Calculated properties

compound	symmetry	case	functional	energy of defect formation with the Fermi level at the gap centre [eV]
rhombohedral HgGa4Sb4Te	R3m	tellurium vacancy defect, at the chemical potential limit most favorable to the defect	r²SCAN+rVV10 with HSE06 band edges	0.98